Calculated properties

With r²SCAN, we obtain for orthorhombic SrMg$_{2}$Au [Cmcm] an energy above the hull (EAH) of 0.0 meV per atom, a crystal binding energy relative to isolated atoms of 2.66 eV per atom, a DOS(E$_{F}$) of 0.51 per eV per atom, a bare electronic specific heat coefficient γ of 4.76 mJ/(mol K²), a ρ$_{calc}$ of 5.29 g/cm3 and a ΔE$_{f}$ with SOC of -0.517 eV per atom.

With r²SCAN, we obtain for orthorhombic YRu$_{2}$Al$_{10}$ [Cmcm] an energy above the hull (EAH) of 0.0 meV per atom, a crystal binding energy relative to isolated atoms of 4.61 eV per atom, a DOS(E$_{F}$) of 0.25 per eV per atom, a bare electronic specific heat coefficient γ of 7.8 mJ/(mol K²) and a ρ$_{calc}$ of 4.45 g/cm3.

Calculations on tetragonal AgAu$_{2}$ [I4$_{1}$/amd] with r²SCAN yield an energy above the hull (EAH) of 1 meV per atom, a crystal binding energy relative to isolated atoms of 3.30 eV per atom, a DOS(E$_{F}$) of 0.27 per eV per atom, a bare electronic specific heat coefficient γ of 1.92 mJ/(mol K²), a ρ$_{calc}$ of 15.96 g/cm3 and a ΔE$_{f}$ with SOC of -0.063 eV per atom.

With r²SCAN, we obtain for monoclinic Ag$_{2}$Zn$_{8}$Ga [C2/m] an energy above the hull (EAH) of 57 meV per atom, a crystal binding energy relative to isolated atoms of 1.82 eV per atom, a DOS(E$_{F}$) of 0.26 per eV per atom, a bare electronic specific heat coefficient γ of 6.8 mJ/(mol K²) and a ρ$_{calc}$ of 8.09 g/cm3.